Simulation summary

At the r2SCAN+rVV10 level, a sheet of SnMnSe₄ [P2/m, #10] (3 layers) shows an energy of cleavage of 0.32 J/m2. According to r2SCAN+rVV10, a sheet of platinum(IV) selenide (PtSe₂) [R3̄m, #166] (3 layers) has an energy of cleavage of 0.37 J/m2.